Calculated properties

Task: estimate the DFT-r2SCAN result for Ag2Ru2O7 (Fd-3m).
Answer: net magnetic moment per formula unit 1.63 μB

Q: What does r2SCAN+U give for K₃U₄O₁₂ (R3̄m, rhombohedral) (remark: the magnetic order is undecided)?
A: The net magnetic moment per formula unit is 3.00 μB.

Task: estimate the DFT-r2SCAN result for Na₂Li₃AuS₃ (Cccm, orthorhombic).
Answer: net magnetic moment per formula unit 0.00 μB

Q: What does DFT-r2SCAN give for Ac₂Si₂S₇ (P1̄, triclinic)?
A: The net magnetic moment per formula unit is 0.00 μB.

Task: estimate the AM05 result for BaIrF6 (R-3m).
Answer: net magnetic moment per formula unit 1.00 μB

Task: estimate the r2SCAN+rVV10 result for MgAl₂SiN₄ (P2₁, monoclinic).
Answer: net magnetic moment per formula unit 0.00 μB

Q: What does DFT-r2SCAN give for Pt₄Si₇ (Pnma, orthorhombic)?
A: The net magnetic moment per formula unit is 0.00 μB.

Q: What does DFT-r2SCAN give for Ni₃FeSe₄ (P4̄3m, cubic)?
A: The net magnetic moment per formula unit is 0.11 μB.

Q: What does DFT-r2SCAN give for zinc-blende SiC?
A: The net magnetic moment per formula unit is 0.00 μB.

Task: estimate the DFT-r2SCAN result for La₂RhO₄ (I4/mmm, tetragonal).
Answer: net magnetic moment per formula unit 0.00 μB

Q: What does DFT-r2SCAN give for Zr₆Rh₇Al₁₆ (Fm3̄m, cubic) (remark: the magnetic order is undecided)?
A: The net magnetic moment per formula unit is 2.44 μB.

Q: What does r2SCAN+rVV10 give for Na₃VO₄·3H₂O (R3, rhombohedral)?
A: The net magnetic moment per formula unit is 0.00 μB.

Q: What does DFT-r2SCAN give for Cu₅CoGa₂S₈ (I4̄m2, tetragonal)?
A: The net magnetic moment per formula unit is 0.00 μB.

Task: estimate the DFT (LDA) result for Hf₂SnN MAX phase.
Answer: net magnetic moment per formula unit 0.00 μB

Q: What does r2SCAN+rVV10 give for PbMn2ZrO6 (Pmc21)?
A: The net magnetic moment per formula unit is 8.0 μB.

Q: What does rev-vdW-DF2 give for SbTe₅ (P2/m, monoclinic)?
A: The net magnetic moment per formula unit is 0.00 μB.

Task: estimate the DFT-PBEsol result for Cu2V2O7 (C2/m).
Answer: net magnetic moment per formula unit 0.00 μB

Q: What does DFT-PBEsol give for Bi₄Ge₃O₁₂ (I4̄3d, cubic)?
A: The net magnetic moment per formula unit is 0.00 μB.

Q: What does r2SCAN+U give for BaLaMnF₇ (P1̄, triclinic) (remark: the magnetic order is undecided)?
A: The net magnetic moment per formula unit is 0.00 μB.

Task: estimate the r2SCAN+rVV10 result for LaZn3As3 (Pnma).
Answer: net magnetic moment per formula unit 0.00 μB

Task: estimate the WC result for MnRu₂As (Fm3̄m, cubic) (remark: other calculations of this phase find no net moment).
Answer: net magnetic moment per formula unit 3.95 μB

Task: estimate the DFT-r2SCAN result for Zr₃MnOs₂ (P3̄m1, trigonal).
Answer: net magnetic moment per formula unit 0.00 μB

Task: estimate the DFT (LDA) result for tetragonal rutile VO₂.
Answer: net magnetic moment per formula unit 0.88 μB

Q: What does DFT-PBE give for WCo₇ (Pmm2, orthorhombic) (remark: another spin order may be lower)?
A: The net magnetic moment per formula unit is 8.67 μB.